- KTaCl₂F₄ (space group P4₂/mcm): r2SCAN EFG tensor eigenvalue Vzz for K -1.23 ×10²¹ V/m², potassium electric field gradient (EFG) asymmetry parameter 0.00, K quadrupolar coupling constant CQ (absolute value) 1.80 MHz, highest K NQR frequency 0.899 MHz, EFG tensor eigenvalue Vzz for Ta 39.1 ×10²¹ V/m², tantalum electric field gradient (EFG) asymmetry parameter 0.07
- KZn₁₃ intermetallic (space group Fm3̄c): r2SCAN EFG tensor eigenvalue Vzz for K 0.00 ×10²¹ V/m²
- Zn4Ga4Sn (space group C2/m): r2SCAN EFG tensor eigenvalue Vzz for Ga -5.72 ×10²¹ V/m², gallium electric field gradient (EFG) asymmetry parameter 0.31, Ga quadrupolar coupling constant CQ (absolute value) 23.7 MHz, highest Ga NQR frequency 12.0 MHz, EFG tensor eigenvalue Vzz for Sn -13.3 ×10²¹ V/m², tin electric field gradient (EFG) asymmetry parameter 0.26
- YNiIrGe₂ (yttrium nickel iridium germanide) (space group I4̄m2): r2SCAN EFG tensor eigenvalue Vzz for Y -2.32 ×10²¹ V/m², yttrium electric field gradient (EFG) asymmetry parameter 0.00, EFG tensor eigenvalue Vzz for Ni -2.33 ×10²¹ V/m², nickel electric field gradient (EFG) asymmetry parameter 0.00, Ni quadrupolar coupling constant CQ (absolute value) 9.13 MHz, highest Ni NQR frequency 4.56 MHz
- Nd₂Co₂SiC (space group Immm): r2SCAN EFG tensor eigenvalue Vzz for C -2.78 ×10²¹ V/m², carbon electric field gradient (EFG) asymmetry parameter 0.25
- La₂CoNi₃As₄ (lanthanum cobalt nickel arsenide) (space group P4̄m2): r2SCAN EFG tensor eigenvalue Vzz for La -0.62 ×10²¹ V/m², lanthanum electric field gradient (EFG) asymmetry parameter 0.50, La quadrupolar coupling constant CQ (absolute value) 3.10 MHz, highest La NQR frequency 0.646 MHz, EFG tensor eigenvalue Vzz for Co -4.96 ×10²¹ V/m², cobalt electric field gradient (EFG) asymmetry parameter 0.00
- Fe5Zn2Ga (space group I4/mmm): r2SCAN EFG tensor eigenvalue Vzz for Zn -3.92 ×10²¹ V/m², zinc electric field gradient (EFG) asymmetry parameter 0.00, Zn quadrupolar coupling constant CQ (absolute value) 11.6 MHz, highest Zn NQR frequency 3.47 MHz, EFG tensor eigenvalue Vzz for Ga -0.80 ×10²¹ V/m², gallium electric field gradient (EFG) asymmetry parameter 0.00
- ScVAs (scandium vanadium arsenide) (space group Pnma): r2SCAN EFG tensor eigenvalue Vzz for Sc -1.15 ×10²¹ V/m², scandium electric field gradient (EFG) asymmetry parameter 0.77, Sc quadrupolar coupling constant CQ (absolute value) 6.14 MHz, highest Sc NQR frequency 1.23 MHz, EFG tensor eigenvalue Vzz for V -2.44 ×10²¹ V/m², vanadium electric field gradient (EFG) asymmetry parameter 0.22
- NaRuO₂ (sodium ruthenium oxide) (space group C2/m): r2SCAN EFG tensor eigenvalue Vzz for Na -0.76 ×10²¹ V/m², sodium electric field gradient (EFG) asymmetry parameter 0.30, Na quadrupolar coupling constant CQ (absolute value) 1.92 MHz, highest Na NQR frequency 0.973 MHz, EFG tensor eigenvalue Vzz for Ru 8.73 ×10²¹ V/m², ruthenium electric field gradient (EFG) asymmetry parameter 0.56
- SrNi2In5 (space group Immm): r2SCAN EFG tensor eigenvalue Vzz for Sr 3.66 ×10²¹ V/m², strontium electric field gradient (EFG) asymmetry parameter 0.24, Sr quadrupolar coupling constant CQ (absolute value) 27.0 MHz, highest Sr NQR frequency 4.48 MHz, EFG tensor eigenvalue Vzz for Ni 0.59 ×10²¹ V/m², nickel electric field gradient (EFG) asymmetry parameter 0.73
- Sr₂YPd₄Sb₃ (strontium yttrium palladium antimonide) (space group P4̄m2): r2SCAN EFG tensor eigenvalue Vzz for Sr 2.33 ×10²¹ V/m², strontium electric field gradient (EFG) asymmetry parameter 0.71, Sr quadrupolar coupling constant CQ (absolute value) 17.2 MHz, highest Sr NQR frequency 2.74 MHz, EFG tensor eigenvalue Vzz for Y 7.51 ×10²¹ V/m², yttrium electric field gradient (EFG) asymmetry parameter 0.00
- C₁₈H₁₇FO₄ (space group P1̄): r2SCAN+rVV10 EFG tensor eigenvalue Vzz for F 27.0 ×10²¹ V/m², fluorine electric field gradient (EFG) asymmetry parameter 0.20
- HfNbB₂ (hafnium niobium boride) (space group Amm2): r2SCAN EFG tensor eigenvalue Vzz for Hf -6.17 ×10²¹ V/m², hafnium electric field gradient (EFG) asymmetry parameter 0.64, Hf quadrupolar coupling constant CQ (absolute value) 503 MHz, highest Hf NQR frequency 103 MHz, EFG tensor eigenvalue Vzz for Nb -5.10 ×10²¹ V/m², niobium electric field gradient (EFG) asymmetry parameter 0.18
- La₂IrAgAu intermetallic (space group P4/nmm): r2SCAN EFG tensor eigenvalue Vzz for Ag 1.21 ×10²¹ V/m², silver electric field gradient (EFG) asymmetry parameter 0.00
- Ag(NH₃)I (space group P2₁/m): r2SCAN+rVV10 EFG tensor eigenvalue Vzz for Ag -16.7 ×10²¹ V/m², silver electric field gradient (EFG) asymmetry parameter 0.60, EFG tensor eigenvalue Vzz for N -5.28 ×10²¹ V/m², nitrogen electric field gradient (EFG) asymmetry parameter 0.03, N quadrupolar coupling constant CQ (absolute value) 2.61 MHz, highest N NQR frequency 1.97 MHz
- BaMg₆Ga₂ intermetallic (space group P4/mmm): r2SCAN EFG tensor eigenvalue Vzz for Ba 5.26 ×10²¹ V/m², barium electric field gradient (EFG) asymmetry parameter 0.00, Ba quadrupolar coupling constant CQ (absolute value) 30.0 MHz, highest Ba NQR frequency 15.0 MHz, EFG tensor eigenvalue Vzz for Ga 4.19 ×10²¹ V/m², gallium electric field gradient (EFG) asymmetry parameter 0.00